DFT results

Q: What does DFT (LDA) give for AlB3P4 (#44)?
A: The unit cell volume is 270.4 Å³ and the number of formula units Z is 2.

Q: What does DFT (PBE) give for Pd4Al3Si (#146)?
A: The unit cell volume (hexagonal axes, 24 atoms) is 349.8 Å³.

Q: What does DFT (r2SCAN) give for elemental iron (#225) (remark: doubtful)?
A: The unit cell volume (4 atoms) is 39.71 Å³.

Q: What does DFT (r2SCAN) give for CdAl2SeTe3 (#1)?
A: The unit cell volume (Z = 1) is 219.3 Å³ and the volume per atom is 31.33 Å³.

Q: What does DFT (PBE) give for GeS (R3m)?
A: The unit cell volume (hexagonal axes) is 125.9 Å³ and the number of formula units Z is 3.

Task: estimate the DFT (r2SCAN) result for MgZrSe2 (#194).
Answer: unit cell volume 162.1 Å³, number of formula units Z 2 and volume per atom 20.26 Å³

Task: estimate the DFT (PBEsol) result for WRu2Ga (#123).
Answer: unit cell volume 55.68 Å³ and number of formula units Z 1

Task: estimate the DFT (r2SCAN) result for platinous sulfide (#225).
Answer: unit cell volume 126.3 Å³ and number of formula units Z 4

Q: What does PET-OMAD-S (machine-learned potential) give for Nb3Sb (#223)?
A: The unit cell volume (8 atoms) is 143.8 Å³.

Task: estimate the r2SCAN+rVV10 result for Ag3Ru4Te8SBr (P21).
Answer: unit cell volume 771.5 Å³ and number of atoms in the cell 34

Q: What does hybrid DFT (HSE06) give for BaSWO6 (#143)?
A: The unit cell volume (9 atoms) is 143.7 Å³.

Q: What does DFT (PBEsol) give for Pt10SeS7 (P1)?
A: The unit cell volume is 300.6 Å³ and the number of formula units Z is 1.

Q: What does DFT (r2SCAN) give for V3WCr2 (#123)?
A: The unit cell volume is 80.04 Å³ and the number of formula units Z is 1.

Q: What does r2SCAN+rVV10 give for K2NiTe4 (I4/m)?
A: The unit cell volume is 487.2 Å³ and the number of atoms in the cell is 14.

Task: estimate the DFT (r2SCAN) result for KLu(SO4)2 (#164).
Answer: unit cell volume 190.0 Å³ and number of atoms in the cell 12

Task: estimate the DFT (r2SCAN) result for Pd9Zn3B (#164).
Answer: unit cell volume 184.9 Å³, number of formula units Z 1 and volume per atom 14.22 Å³